Computed values

B4P3Bi (#38) / revTPSS / cell volume (16 atoms): 217.7 Å³ / volume per atom: 13.61 Å³
Fe2S3N (#6) / PBEsol / cell volume: 69.39 Å³ / number of formula units Z: 1
BiInAu4 (#146) / PBEsol / cell volume (hexagonal axes): 362.9 Å³ / number of formula units Z: 3 / volume per atom: 20.16 Å³
demicheleite-(Br) (bismuth sulfobromide) / revTPSS / cell volume (Z = 4): 334.9 Å³